DFT results

At the DFT (r2SCAN) level, substitutional Cd on the Ag site (Cd_Ag) in AgAl6 [#166] (1 in 4) shows a lattice constant a of 2.858 Å, a lattice constant c of 48.36 Å, a mean distance from the doped site to its 12 nearest neighbours of 2.883 Å and a change in volume per atom of 1.062 %. At the DFT (r2SCAN) level, Sn substituting for Si in Mg2YSi2 [P2/m] (1 in 12) shows a lattice constant a of 4.202 Å, a lattice constant b of 4.188 Å, a lattice constant c of 5.828 Å, a mean distance from the doped site to its nearest neighbour of 2.468 Å and a change in volume per atom of 2.113 %. At the revPBE+D3 level, tetrachlorotitanium [#14] shows a lattice constant a of 9.563 Å, a lattice constant b of 6.429 Å, a lattice constant c of 9.567 Å and a cell angle β of 101.90 degrees. According to hybrid DFT (HSE06), substitutional Hf on the Ti site (Hf_Ti) (site 1 of 4) in Ti2Pt2GeSi [#160] (8.33% Hf) has a lattice constant a of 4.176 Å, a lattice constant c of 40.95 Å, a mean distance from the doped site to its 4 nearest neighbours of 2.636 Å and a change in volume per atom of 0.932 %.